BaCuGa (No. 129); r2SCAN (remark: doubtful: it relaxed to a cell whose proportions differ from the given one's by over 8%); lowest ω_opt(Γ) (< 0 if imaginary) -29.42 cm⁻¹